Calculated properties

At the DFT (r2SCAN) level, In3Sn5 [Pmmm] shows a cell volume of 215.8 Å³ and a number of formula units Z of 1.
At the DFT (r2SCAN) level, In3La9O2 [P-3m1] shows a cell volume of 402.9 Å³ and a number of atoms in the cell of 14.
At the r2SCAN+rVV10 level, MgBi2S4 [Fd-3m] shows a cell volume (56 atoms) of 1448 Å³ and a volume per atom of 25.85 Å³.
According to PBE+D3(BJ), Li3GaAlInO6 [Cm] has a cell volume (24 atoms) of 225.7 Å³.
According to r2SCAN+rVV10, AlNaSeS [Pna21] has a cell volume of 389.1 Å³ and a number of atoms in the cell of 16.
According to r2SCAN+rVV10, HgNi2Ac2 [Cmmm] has a cell volume (Z = 2) of 246.0 Å³.
According to mBEEF, SnLiP [R-3m] has a cell volume (hexagonal axes, Z = 6) of 364.2 Å³ and a volume per atom of 20.23 Å³.
At the DFT (r2SCAN) level, InCo [Pm-3m] shows a cell volume (2 atoms) of 30.04 Å³.
At the DFT (PBEsol) level, cubic barium calcium tungstate shows a cell volume (Z = 4) of 590.0 Å³.
At the r2SCAN+U+rVV10 level, Ni2CuBiO6 [Pnma] shows a cell volume of 436.8 Å³ and a number of formula units Z of 4.
According to hybrid DFT (HSE06), Pt4Cd [R-3m] has a cell volume (hexagonal axes, 15 atoms) of 236.6 Å³ and a volume per atom of 15.78 Å³.
At the DFT (r2SCAN) level, ScGeNbO6 [Pnc2] shows a cell volume of 387.7 Å³ and a number of formula units Z of 4.
According to rev-vdW-DF2, TaSe2 [P-6m2] has a cell volume (12 atoms) of 263.3 Å³.
At the HSE06+D3 level, HgAs2 [P-3m1] shows a cell volume of 72.24 Å³, a number of formula units Z of 1 and a volume per atom of 24.08 Å³.
At the PET-MAD-S 1.6 (machine-learned potential) level, Sn2Zn2AsP2Sb [P1] shows a cell volume of 202.1 Å³, a number of formula units Z of 1 and a volume per atom of 25.27 Å³.
At the DFT (PBEsol) level, Sb4Te3 [R-3m] shows a cell volume (hexagonal axes, Z = 3) of 649.9 Å³.
According to hybrid DFT (HSE06), MgSe [Cm] has a cell volume (Z = 6) of 315.0 Å³.
According to hybrid DFT (HSE06), Sn5Si [P-62m] has a cell volume of 150.1 Å³ and a number of atoms in the cell of 6.
According to HSE12s, Fe2Zr2Sc2SiGe3 [Cm] has a cell volume of 329.5 Å³, a number of formula units Z of 2 and a volume per atom of 16.48 Å³.
At the DFT (r2SCAN) level, Y2VIr4Ge3 [P-4m2] shows a cell volume (10 atoms) of 176.3 Å³ and a volume per atom of 17.63 Å³.
According to DFT (r2SCAN), B7NP6 [I-4m2] has a cell volume of 302.1 Å³ and a number of formula units Z of 2.
At the DFT (r2SCAN) level, HfSi2 [Fddd] shows a cell volume of 383.8 Å³ and a number of formula units Z of 8.
At the DFT (r2SCAN) level, Ni4CaC [P6/mmm] shows a cell volume of 144.1 Å³ and a number of formula units Z of 2.
At the DFT (PBE) level, Ni2GeSi [P21/m] shows a cell volume (8 atoms) of 103.9 Å³.